Computed values

Ca₃SnH₂ in Cmcm, #63, electrons in the conduction band
functional: HSE06 + SOC
thermopower at 900 K for a doping level of 1e+18 cm⁻³: -237 uV/K
thermopower at 900 K for a doping level of 1e+19 cm⁻³: -287 uV/K
thermopower at 900 K for a doping level of 1e+20 cm⁻³: -136 uV/K

cubic Laves phase TiCo₂, Ce_Ti, 1 in 8
functional: DFT-LDA
mean density of states in a window of roughly ±0.4 eV centred on EF: 1.361 states/eV per atom

ordered Na₁.₅Li₀.₅PuTe₃ in C2/m, #12
functional: r2SCAN+rVV10
mean atomic volume: 31 Å³ per atom

C₈H₁₆Au₂N₈Zn in C2/m, #12, valence-band holes
functional: HSE06 + SOC
thermopower at 300 K for a doping level of 1e+18 cm⁻³: 607 uV/K
thermopower at 300 K for a doping level of 1e+19 cm⁻³: 409 uV/K
thermopower at 300 K for a doping level of 1e+20 cm⁻³: 210 uV/K
thermopower at 300 K for a doping level of 1e+21 cm⁻³: 19 uV/K

HgInAsSe in R3m, Li on Hg's site
functional: r2SCAN+rVV10 with HSE06 band edges
charge-state transition level (-1/0) referenced to the VBM: 0.02 eV
charge-state transition level (-1/0) under the CBM: 0.18 eV

Cd₃TeS₂ in Fdd2, #43, V_Te
functional: DD-RSH-CAM
remark: further charges may be stable
charge-state transition level (0/+2) referenced to the VBM: 1.30 eV
charge-state transition level (0/+2) under the CBM: 0.79 eV

K₃SbTe₃ in P2₁3, #198
functional: r2SCAN and r2SCAN+rVV10
highest polar LO phonon frequency: 177 cm⁻¹

kesterite Cu2ZnSnSe4 in I-4, interstitial H, in the growth that favours it most
functional: r2SCAN with HSE06 band edges
E_form at the VBM (q = +1): 1.16 eV
E_form at the VBM (q = 0): 1.93 eV
E_form at the VBM (q = -1): 2.81 eV

ordered FeIr₂In₀.₇₅Ga₀.₂₅ in Pm3̄m, #221, on the lattice of Fe4Co8In3Ga
functional: GGA-PBEsol
net magnetization: 1.0 μB/atom

Ga₂SiS in I4̄2d, #122, B_Si
functional: HSE06 hybrid DFT
charge-state transition level (-1/0) referenced to the VBM: 0.04 eV
charge-state transition level (-1/0) under the CBM: 2.07 eV

Nb₁₀Si₃B₃ in Fmm2, #42
functional: r2SCAN meta-GGA
Re εr at 633 nm wavelength: 4.7
imaginary part of the dielectric function at 633 nm: 22

CoSe (cobalt(II) selenide), 2D form, two layers, parallel, Se over Se
functional: EV93
mean density of states in a window of roughly ±0.2 eV centred on EF: 0.928 states/eV per atom

HfNiIrGa in F-43m
functional: r2SCAN meta-GGA
mean Bader effective charge QB of Hf: 1.70 e
mean Bader effective charge QB of Ni: -0.32 e
mean Bader effective charge QB of Ir: -1.74 e
mean Bader effective charge QB of Ga: 0.35 e

frohbergite (iron ditelluride), (101)-oriented surface, Te-terminated, with Fe beneath, from the bulk band edges
functional: r2SCAN meta-GGA
surface EA: 4.1 eV

ZrP₂O₆F₂ in P3̄, #147, V_P×, 33-atom cell
functional: rev-vdW-DF2
remark: doubtful
total spin magnetic moment of the cell: 5 μ_B

WPd4Cu in Pmmm
functional: r2SCAN meta-GGA
ρλ along the worst axis: 16.4 ×10⁻¹⁶ Ω m²

V₂TiReS₈ in Pmm2, #25
functional: r2SCAN+D3(BJ)
density: 4.660 g/cm3
⟨dNN⟩: 2.357 Å
unit cell dimension a: 3.173 Å
cell length b: 12.05 Å
c lattice constant: 5.522 Å
average distance from the Re site to its 6 nearest neighbors: 2.378 Å

Cd₂BeO₃ in Cmc2₁, #36
functional: r2SCAN + SOC
hole-band spin splitting: 0.00 meV
SOC-induced conduction-band spin splitting: 0.00 meV

GaN (gallium(III) nitride), +3% shear strain between [0001] and [1-100]
functional: HSE06 hybrid DFT
calculated lowest direct bandgap: 3.120 eV
measured: unstrained GaN (wurtzite, P63mc): band gap 3.45 eV (298 K)

YSc₅Rh₆ in Cmmm, #65
functional: r2SCAN meta-GGA
incompressibility: 143 GPa

ordered Sr₀.₅Ca₀.₅O in P4/mmm, #123, electrons in the conduction band
functional: HSE06 + SOC
thermopower at 600 K for a doping level of 1e+18 cm⁻³: -612 uV/K
thermopower at 600 K for a doping level of 1e+19 cm⁻³: -414 uV/K
thermopower at 600 K for a doping level of 1e+20 cm⁻³: -222 uV/K
thermopower at 600 K for a doping level of 1e+21 cm⁻³: -73 uV/K

Ti₅Cr₇ in P3̄m1, #164
functional: r2SCAN meta-GGA
net magnetization: 0.0 μB/atom

Ba₂ZnSe₃ in Pnma, #62
functional: r2SCAN+rVV10
density: 5.40 g/cm3
energy relative to the most stable decomposition products: -16 meV atom⁻¹
E_coh: 4.25 eV per atom

NS₂O in P1̄, #2, at 6 GPa
functional: PET-OMAD-S+D3(BJ) (machine-learned potential)
frequency of the lowest Γ-point optical mode (negative values denote imaginary frequencies): 52.89 cm⁻¹